First-principles data

At the r2SCAN meta-GGA level, orthorhombic Ge1 Ni8 Si1 Y2 (space group Immm, #71) shows a longest distance from Ni to its first shell of neighbours of 2.901 Å. At the r2SCAN meta-GGA level, orthorhombic intermetallic FeNi₄ (space group Immm, #71) (+1.5% biaxial strain in the (100) plane) shows a longest distance from Ni to its first shell of neighbours of 2.560 Å and a strain normal to the (100) plane of -0.921 %. According to r2SCAN meta-GGA, monoclinic nickel tungsten oxide (NiWO₄) (space group P2/c, #13) (at 2 GPa) has a longest distance from Ni to its first shell of neighbours of 2.053 Å and a change in volume of -1.110 %.